Simulation summary

We ran rev-vdW-DF2 on In₄AuSb₂As₃ (space group Imm2) and found that its heat of formation is 0.0 eV per atom. We ran r2SCAN meta-GGA on AuAlCr4S8 (space group F-43m) and found that its average phonon frequency of the Au atoms is 62 cm^-1, its average phonon frequency of the Al atoms is 307 cm^-1, its average phonon frequency of the Cr atoms is 232 cm^-1 and its average phonon frequency of the S atoms is 278 cm^-1. We ran r2SCAN meta-GGA on CuHg₂InSe₄ (space group I-4) (remark: without LO-TO splitting) and found that its highest phonon wavenumber at q = 0 (without LO–TO splitting) is 209 cm^-1. When CaPt₄B (space group P6/mmm) is calculated with r2SCAN meta-GGA, the Ca 3d PDOS at E_F (states/eV/Ca atom) is 0.11, the Pt 5d PDOS at E_F (states/eV/Pt atom) is 0.48 and the B 2p PDOS at E_F (states/eV/B atom) is 0.19. When Sr₂RuRhSi₂ (space group P-4m2) is calculated with r2SCAN meta-GGA, the plasma energy ħω_p is 2.94 eV, the rms band velocity at the Fermi level is 4.57 ×10⁵ m/s, the resistivity–mean free path product (ρλ) is 27.1 ×10⁻¹⁶ Ω m², the minimum plasma frequency is 2.85 eV, the max. plasma freq. is 3.12 eV and the resistivity–mean free path product along the best axis is 25.3 ×10⁻¹⁶ Ω m². When BaAuH2 (space group P21/c) is calculated with r2SCAN meta-GGA, the conduction-band effective mass is 0.86 mₑ. We ran PBEsol+SOC on Nb4AuIn (space group Cmmm) and found that its rms Fermi velocity is 0.52 ×10⁶ m/s, its Allen–Dynes logarithmically averaged phonon energy is 17 meV, its α²F(ω)/ω-weighted RMS phonon energy is 20 meV, its electron-phonon coupling constant λ times mean square phonon energy is 170 meV², its phonon energy at 50% of the integrated e-ph coupling strength λ is 19 meV and its highest phonon energy ħω_max is 30 meV. We ran r2SCAN meta-GGA on Nb₄SiSb₂ (space group I4/mcm) and found that its absorption cross section per unit volume of a small sphere in water from 400 to 700 nm is 12 μm²/μm³ and its absorption cross section per unit volume of a small sphere in water from 700 to 1350 nm is 4.3 μm²/μm³. We ran r2SCAN meta-GGA on BaPt₅Ge₂ (space group Immm) and found that its elastic stiffness C11 is 194 GPa, its elastic stiffness C12 is 108 GPa, its elastic stiffness C13 is 108 GPa, its elastic stiffness C22 is 307 GPa, its elastic stiffness C23 is 93.1 GPa and its elastic stiffness C33 is 200 GPa. When C₈H₂₀N₂O₄ (space group P-1) is calculated with r2SCAN+rVV10, the hole effective mass at 4 degrees from the crystallographic a direction is 18 mₑ and the m_h* (10° from b*) is 42 mₑ. We ran r2SCAN+rVV10 with HSE06 band edges on the point defect O_Se in AgGaP₂Se₆ (space group P-31c) (Δμ at the growth limit of lowest defect ΔH_f) and found that its E_form at the VBM (q = +1) is 0.85 eV, its E_form at the VBM (q = 0) is 0.96 eV, its E_form at the VBM (q = -1) is 2.59 eV and its E_form at the VBM (q = -2) is 4.20 eV. When V_Y migration in perovskite YGaO₃ (ion charge: 3, path: the easiest) is calculated with HSE06 on a learned potential's paths, the diffusion barrier is 3.33 eV. We ran HSE06 hybrid DFT on AlV₃O₉ (100) (space group C2/c) (top layer a half-occupied layer of Al, then O, from the bulk band edges) and found that its E_vac − E_VBM is 9.3 eV. We ran r2SCAN meta-GGA on silver diphosphide (space group P2₁/c) (remark: without LO-TO splitting) and found that its highest phonon wavenumber at q = 0 (without LO–TO splitting) is 473 cm^-1. We ran r2SCAN meta-GGA on Re₂Pd₃ (space group R-3m) and found that its volume per atom is 15 Å³/atom. We ran r2SCAN meta-GGA on Au₄InGaSn₂ (space group Imma) and found that its Ga 4s orbital occupancy per atom is 1.5, its mean energy of the filled gallium 4s states measured from the Fermi level is -5.90 eV, its Ga 4p orbital occupancy per atom is 2.0, its mean energy of the filled gallium 4p states measured from the Fermi level is -3.80 eV, its Sn 5s orbital occupancy per atom is 1.7 and its mean energy of the filled tin 5s states measured from the Fermi level is -6.93 eV. We ran r2SCAN meta-GGA on Au₇Pt (space group I4/mmm) and found that its heat of formation is 0.0 eV per atom. When Ba₃MgGe₂ (space group Ibam) (temp. 300 K) is calculated with r2SCAN meta-GGA, the cutoff frequency for 50% of the phonon heat transport is 26 cm^-1 and the cutoff frequency for 90% of the phonon heat transport is 71 cm^-1. When conduction electrons in Cd₂Sn₂Sb₃As (space group C2) is calculated with r2SCAN+SOC (remark: The undoped crystal's own electrons and holes change the coefficient by 10 μV/K or more up to 10¹⁸ per cm³ at 300 K, up to 10¹⁸ at 600 K and up to 10¹⁹ at 900 K, and the second set's often at heavier doping and lower temperature too. Those values hang on the gap, and on giving electrons and holes the same relaxation time. r2SCAN usually makes a gap too narrow. HSE06 gives these bands a gap of 0.04 eV), the S (600 K, doping 1e+18 cm⁻³) is -91 uV/K, the S (600 K, doping 1e+19 cm⁻³) is -137 uV/K and the S (600 K, doping 1e+20 cm⁻³) is -111 uV/K. When Mg2SiSe4 (space group Pnma) is calculated with HSE06 hybrid DFT, the calculated band gap is 3.1 eV. We ran r2SCAN+U on InV2O6 (space group P-1) (at 300 K) and found that its lattice thermal conductivity κ_L in the a direction is 4.9 W/mK, its b-axis lattice thermal conductivity is 3.9 W/mK and its κ_ph ∥ c is 5.8 W/mK. We ran r2SCAN meta-GGA on MgCuAu₄Zn₂ (space group R-3m) and found that its ε′(633 nm) is -15 and its imaginary permittivity ε″ at 633 nm is 8.7. When Rb3Bi2ScSe6 (space group C2/m) is calculated with HSE06 hybrid DFT, the calculated band gap is 2.2 eV. We ran r2SCAN meta-GGA on BaCuIn₂Ge (space group I4mm) and found that its shear modulus is 33.4 GPa, its Young's modulus E is 83.2 GPa, its Poisson's ratio is 0.25, its ρ is 6.85 g/cm3, its bulk modulus of elasticity is 54.9 GPa and its universal anisotropy index A^U is 0.19. When KRbSe₂O₈F₂ (space group P1) (under biaxial strain of -3% in the (010) plane) is calculated with r2SCAN meta-GGA, the lattice parameter a is 5.355 Å, the unit-cell parameter b is 6.044 Å, the length of lattice vector c is 7.389 Å, the ρ is 3.356 g/cm3, the nearest-neighbor distance averaged over all atoms is 1.730 Å and the minimum first-shell distance around Rb is 2.740 Å. We ran r2SCAN+U on Cr₂TiO₅ (space group C2/c) and found that its energy above the hull (EAH) is 55 meV atom⁻¹ and its ρ is 4.72 g/cm3. We ran HSE06+SOC on mobile holes (h⁺) in BaP₂ (space group P2₁/c) and found that its maximum power factor per unit relaxation time (PF/τ) at 300 K is 13 ×10¹⁰ W/(m K² s), its maximum power factor per unit relaxation time (PF/τ) at 600 K is 35 ×10¹⁰ W/(m K² s) and its maximum power factor per unit relaxation time (PF/τ) at 900 K is 50 ×10¹⁰ W/(m K² s). We ran r2SCAN meta-GGA on Ta₅Ru (space group P4/mmm) and found that its elastic stiffness C11 is 329 GPa, its elastic stiffness C12 is 190 GPa, its elastic stiffness C13 is 169 GPa, its elastic stiffness C33 is 313 GPa, its elastic stiffness C44 is 96.9 GPa and its elastic stiffness C66 is 88.8 GPa. We ran r2SCAN+rVV10 on scandium aluminate perovskite (space group Pnma) and found that its highest AO figure of merit for longitudinal acoustic waves is 0.16 10⁻¹⁵ s³/kg, its maximum n⁷p²/(ρv) for Brillouin scattering is 5.9 10⁻⁹ m² s/kg, its pressure dependence of the mean index of refraction d⟨n⟩/dP is -0.33 10⁻³ per GPa and its max. stress optical coefficient (SOC) is 1.37 per TPa. We ran DFT (PBEsol) on KLu2FeO6 (space group R-3) and found that its frequency of the lowest Γ-point optical mode (negative values denote imaginary frequencies) is 69.61 cm^-1. When K₂PrSmS₄ (space group P2/m) is calculated with r2SCAN+rVV10 shifted to the HSE06 gap, the refractive index along c* at a wavelength of 589 nm is 2.18, the refractive index n_b at 589 nm is 2.33 and the index of refraction along a at a wavelength of 589 nm is 2.34. We ran r2SCAN meta-GGA on strontium zinc oxide (space group Pnma) and found that its magnetization M is 0.0 μB/atom.